First-principles data

With r²SCAN, we obtain for Y₄CoIr (C2/c, #15) a site moments (Co) of -1.13 μB and a site moments (Ir) of 0.05 μB.
Calculations on Pt (111) grown on rhombohedral Ga₂O₃ (0001) with r²SCAN+rVV10 yield a shortest distance across of 2.48 Å and an interface dipole of 0.557 eV.
With r²SCAN+rVV10, we obtain for TlAgPuCl₆ (P3̄1c, #163) a distance to the next valence band of its spin of 0.04 eV.
Calculations on Hg₁₁Cd₁₅Te₂₀Se₆ (R3m, #160) with r²SCAN+rVV10 yield a shear modulus of 12 GPa and a Young's modulus of 32 GPa.
Calculations on Y₂Au₃Zn₄Ga (P4̄m2, #115) with r²SCAN yield an absorption of a small sphere in water (400 to 700 nm) of 25 μm²/μm³ and an absorption of a small sphere in water (700 to 1350 nm) of 3.6 μm²/μm³.
With r²SCAN, we obtain for layered perovskite Sr₂Nb₂O₇ (Cmc2₁, #36) (-3% [100] uniaxial strain) a longest distance from Sr to its first shell of neighbours of 3.208 Å and a mean transverse strain of 1.319 %.
With r²SCAN, we obtain for VTlH (P4/nmm, #129) a largest atomic moment of 1.44 μB, a magnetisation of 0.00 T and a size of the spin polarisation at Fermi level of 0.00 %.
With r²SCAN+rVV10 with HSE06 band edges, we obtain for BaMg₂As₂ (0001) with a BaF₂ (111) overlayer, coincidence cell 2 a valence offset (film less substrate) of -5.65 eV and a conduction offset (film less substrate) of 1.61 eV.
Calculations on Na₃Co(CO₃)(PO₄) (P2₁, #4) with r²SCAN+U and HSE06 (remark: signs depend on the cell's orientation) yield a piezoelectric stress coefficient (e14) of 0.00 C/m², a piezoelectric stress coefficient (e16) of -0.01 C/m², a piezoelectric stress coefficient (e21) of 0.02 C/m², a piezoelectric stress coefficient (e22) of 0.12 C/m², a piezoelectric stress coefficient (e23) of -0.01 C/m² and a piezoelectric stress coefficient (e25) of 0.03 C/m².
With DD-RSH-CAM, we obtain for interstitial Ta in MgTa₂O₆ (P4₂/mnm, #136) (remark: further charges may be stable) a transition level above valence band (+5/+3) of 4.07 eV, a transition level below conduction band (+5/+3) of 1.49 eV, a transition level above valence band (+1/0) of 4.55 eV and a transition level below conduction band (+1/0) of 1.01 eV.
Calculations on Sr4GeAs4 (P42/nmc) with r²SCAN+rVV10 yield a hole mass (in the ab plane) of 0.65 m_e and a hole mass (along c) of 2.5 m_e.
Calculations on CsCo₂InCl₈ (R3̄, #148) with r²SCAN+U+rVV10 shifted to the HSE06 gap yield an onset of direct absorption at 1 per μm of 3.87 eV, a theoretical onset above band gap of 0.13 eV, an onset of direct absorption at 10 per μm of 4.36 eV, a direct absorption at 589 nm of 0.00 per μm and an efficiency of an ideal solar cell 0.5 μm thick by direct absorption of 0.2 %.
With r²SCAN, we obtain for Pd2ZnSi (Cmcm) an interband ε2 (3 eV) of 10 and an interband ε2 (5 eV) of 7.1.
Calculations on CsBa₂YI₈ (P2/m, #10) with r²SCAN+rVV10 yield a field gradient Vzz (Cs) of 5.24 ×10²¹ V/m², a field gradient's asymmetry (Cs) of 0.61, a quadrupole coupling size (Cs) of 0.435 MHz, a highest NQR line (Cs) of 0.090 MHz, a field gradient Vzz (Ba) of 5.52 ×10²¹ V/m² and a field gradient's asymmetry (Ba) of 0.31.
Calculations on Tl₂SnGeBr₆ (P2₁/c, #14) with r²SCAN+rVV10 yield an electrons per atom (filled shells, Ge 4s) of 1.9, a band centre from the valence band top (filled shells, Ge 4s) of -7.27 eV, an electrons per atom (filled shells, Ge 4p) of 1.7, an electrons per atom (filled shells, Br 4p) of 5.3 and a band centre from the valence band top (filled shells, Br 4p) of -3.20 eV.
With r²SCAN shifted to the HSE06 gap, we obtain for BaBeNpN₃ (P1̄, #2) a theoretical onset above band gap of 0.37 eV, an onset of direct absorption at 10 per μm of 2.54 eV, a direct absorption at 589 nm of 0.00 per μm and an efficiency of an ideal solar cell 0.5 μm thick by direct absorption of 14.2 %.
Calculations on bixbyite In₂O₃ with r²SCAN+D3 yield an isotropic shear modulus of 64.8 GPa, an isotropic Young's modulus of 173 GPa, an isotropic Poisson's ratio of 0.333, an elastic constant C11 of 257 GPa, an elastic constant C12 of 131 GPa and an elastic constant C13 of 131 GPa. Experimentally, In2O3 (phase not stated) has a Young's modulus of 160.03 GPa (film, 298 K, crystallised by plasma bombardment at -800 V bias, on glass, 30 nm indentation depth, nanoindentation).
With Boltzmann equation in r²SCAN, with Sn's mass set to 195.1, we obtain for pyrochlore Sm₂Sn₂O₇ (temperature: 300, mass of: Sn, mass: 195.1) a mean lattice thermal conductivity at 300 K by the Boltzmann equation in r2SCAN, with one element's mass changed of 5.71 W/(m K), a lattice thermal conductivity in its best direction at 300 K by the Boltzmann equation in r2SCAN, with one element's mass changed of 5.71 W/(m K), a lattice thermal conductivity in its worst direction at 300 K by the Boltzmann equation in r2SCAN, with one element's mass changed of 5.71 W/(m K), a ratio of the best direction's lattice thermal conductivity to the worst's at 300 K by the Boltzmann equation in r2SCAN, with one element's mass changed of 1.00, a mean lattice thermal conductivity with one isotope of each element at 300 K by the Boltzmann equation in r2SCAN, with one element's mass changed of 5.77 W/(m K) and a mean width of the phonons, as a share of their frequency, at 300 K by the Boltzmann equation in r2SCAN, with one element's mass changed of 2.99 %.
Calculations on interstitial O in amorphous Al3O3N (mean over sites, Fermi level at the valence band's top, against O2 molecules) with HSE06 (remark: this method failed its lab check in oxides; a learned potential made the glass; the carrier often lies away from the defect) yield a formation energy (charge +1) of -2.26 eV and a formation energy (charge -1) of 1.60 eV.
Calculations on C₁₄H₁₈Br₂N₂O₂ (P2₁/c, #14) with r²SCAN+rVV10 yield an electron mass (along a) of 0.60 m_e and an electron mass (along b) of 33 m_e.
Calculations on KNaLi2Be4P4 (C2/m) with PBEsol yield a lowest optical phonon at the zone centre (negative if imaginary) of 102.2 cm⁻¹, a mean electronic relative permittivity of 8.343 and a long-wavelength refractive index (mean over directions) of 2.888.
Calculations on BaBe₂P₂ (P3̄m1, #164) with PBEsol yield a formation energy of -0.6 eV/atom.
Calculations on Cs₂KEuF₆ (P1̄, #2) with r²SCAN yield an electron density of states mass of 20 m_e, an effective density of conduction states at 300 K of 2.2e+21 per cm³, a distance to the next conduction band of its spin of 4.40 eV, a distance to the conduction bottom of the other spin of 3.73 eV, a hole density of states mass of 35 m_e and an effective density of valence states at 300 K of 5.1e+21 per cm³.
Calculations on Ac₂CuRuO₆ (I4/m, #87) with r²SCAN+U yield a sizes of spin moments (with spin-orbit coupling, Cu) of 0.59 μB and a sizes of spin moments (with spin-orbit coupling, Ru) of 1.20 μB.
Calculations on C10H24GaN3 (P-1) with HSE06 yield a theoretical band gap of 5.5 eV.
With r²SCAN+U, we obtain for CsTl2CeCl6 (P21/c) a mean Bader basin volume (Cs) of 39.9 Å³, a mean Bader basin volume (Tl) of 34.1 Å³, a mean Bader basin volume (Ce) of 20.1 Å³ and a mean Bader basin volume (Cl) of 36.0 Å³.
With r²SCAN+D3(BJ), we obtain for MgVI₄ (R3̄m, #166) a lowest optical phonon at the zone centre (negative if imaginary) of 17.28 cm⁻¹.
With r²SCAN+U, we obtain for CaMo₂O₄ (Pmmn, #59) (300 K) a lattice thermal conductivity of 11 W/(m K), an isotopically pure lattice thermal conductivity of 11 W/(m K), a lattice thermal conductivity in 100 nm grains of 6.7 W/(m K), a lattice thermal diffusivity of 4.4 mm²/s, an isochoric heat capacity of 2.42 MJ/(m³ K) and a heat capacity weighted anharmonic linewidth percent of frequency of 1.0.
Calculations on C₇H₇NO₂ (P2₁, #4) with r²SCAN+rVV10 yield a field gradient Vzz (N) of -7.87 ×10²¹ V/m², a field gradient's asymmetry (N) of 0.14, a quadrupole coupling size (N) of 3.89 MHz and a highest NQR line (N) of 3.05 MHz.
Calculations on WMo2Cr (F-43m) (-2.25% biaxial strain in the (001) plane, other dimensions held) with MACE-MPA-0 (machine-learned potential) yield an energy relative to the unstrained cell of 39.36 meV/atom and a mean in-plane stress, positive in tension of -20.24 GPa.
Calculations on SrBiFeTiO₆ (R3, #146) (temperature: 300) with HSE06 yield a share of the heat-carrying phonons' scattering that is by four-phonon collisions at 300 K by the Boltzmann equation in HSE06 of 13.9 % and a free path beyond which half of the heat is carried at 300 K by the Boltzmann equation in HSE06 of 28.2 nm.
With r²SCAN, we obtain for orthorhombic IrSi (biaxial ε∥ = +1.5%, (001) plane) a longest distance from Ir to its first shell of neighbours of 2.588 Å and a strain normal to the (001) plane of -1.230 %.